Within DFT-LDA, RhCu₂Al₃ (space group P4/mmm, #123) is found to have a unit cell volume (6 atoms) of 76.30 Å³.

Within DFT-LDA, Ta₄As₅P₃ (space group P1, #1) is found to have a unit cell volume of 198.5 Å³ and a number of formula units Z of 1.

LaAuSe₂ (space group C2/m, #12) was studied in SevenNet-0 (machine-learned potential), where its unit cell volume (8 atoms) equals 248.2 Å³.

wurtz-stannite Cu₂MgSiS₄ was studied in RPBE, where its unit cell volume equals 315.7 Å³ and its number of atoms in the cell equals 16.